Calculated properties

formula, symmetry, method, result
Au8Ga2Sc, P-1, MACE-MPA-0 (machine-learned potential), cell volume V (Z = 1) 197.0 Å³
Ge2TeCl2, P-3m1, r2SCAN+rVV10, unit cell volume 129.4 Å³; number of atoms in the cell 5
ordered Mg0.2Hg0.8, Im-3m, DFT (PBEsol), unit-cell volume (10 atoms) 266.9 Å³
TlI, P63/mmc, r2SCAN+rVV10, cell volume V (Z = 4) 338.2 Å³